Computed values

| crystal | symmetry | case | functional | Sommerfeld coefficient γ [mJ/(mol K²)] |
|---|---|---|---|---|
| D019 InTi3 | - | - | PBEsol+DMFT | 11.968 |
| IrCoTa2Zr2Si4 | No. 21 | - | PBEsol+DMFT | 29.62 |
| SnMoHfS6 | No. 8 | - | PBEsol+DMFT | 6.291 |
| Ti4O5 | No. 87 | uniaxial strain ∥ [001]: +1% | PBEsol+DMFT | 12.366 |
| PdHf5 | No. 10 | - | PBEsol+DMFT | 17.202 |
| BaLaTi2O6 | P4/mmm | at 5 GPa | PBEsol+DMFT | 10.91 |
| ZnAu2Ni | No. 99 | - | PBEsol+DMFT | 5.596 |
| HfWNiSi3 | Pm | - | PBEsol+DMFT | 6.306 |
| Sn3VSe8 | No. 164 | - | PBEsol+DMFT | 54.00 |
| PdHfSb | No. 189 | under biaxial strain of +0.5% in the (0001) plane | PBEsol+DMFT | 6.345 |
| CuNiTe4 | No. 10 | - | PBEsol+DMFT | 8.160 |
| Ni7Ge | No. 25 | - | PBEsol+DMFT | 67.744 |